Simulation summary

| formula | symmetry | functional | result |
|---|---|---|---|
| boron phosphide | Fmm2 | rev-vdW-DF2 | conventional cell volume (Z = 4) 131.1 Å³ |
| CaMo2O4 | Pnma | r2SCAN+U | conventional cell volume 334.0 Å³; number of atoms in the cell 28; volume per atom 11.93 Å³ |